tetragonal Mg5S4Te (No. 82) by r2SCAN → computed smallest direct gap 3.578 eV
orthorhombic Mg2Ba2SeS3 (No. 25), uniaxially strained by +2% along [001], zero transverse strain by HSE06 → computed smallest direct gap 3.062 eV
(010) orthorhombic GaIn4P4As surface (No. 44), 6.2-Å-thick slab by AM05 → computed smallest direct gap 0.778 eV
monoclinic C4H3Cl2NS (No. 14), at 6 GPa by LDA → computed smallest direct gap 2.494 eV
monoclinic BiAsTe2S (No. 10), using the BiSbTe2S cell parameters by HSE06+D3(BJ) → computed smallest direct gap 0.410 eV
monoclinic Hf3Se4Te2 (No. 12), at 1 GPa by HSE06+D3(BJ) → computed smallest direct gap 0.746 eV
tetragonal CaBa4Te5 (No. 139) by PBE0 → computed smallest direct gap 2.931 eV
tetragonal BaSr2BN3 (No. 123) by HSE06 → computed smallest direct gap 0.793 eV
CsNaS (R-3m) by DSH → computed smallest direct gap 4.465 eV
monoclinic Cd3MgSeSTe2 (No. 8) by GW (G0W0@r2SCAN) → computed smallest direct gap 1.956 eV
monoclinic Al4InPAs4 (No. 8) by PBEsol → computed smallest direct gap 1.490 eV
CsRbY2Se4 (P-6m2), (11-20) surface, 10.4 Å film by HSE06 → computed smallest direct gap 2.705 eV
C5H5NTe3 (P-1) by HISS → computed smallest direct gap 1.111 eV, hole mass (harmonic mean over directions) 1.069 m_e
rhombohedral Al3In4P7 (No. 160) by RS-DDH → computed smallest direct gap 2.073 eV
monoclinic C5H4F2OS2 (No. 15), +1.5% biaxial strain parallel to (100) by MS1 → computed smallest direct gap 3.851 eV
AuHg2BSe4 (I-4) by SOGGA11-X → computed smallest direct gap 1.724 eV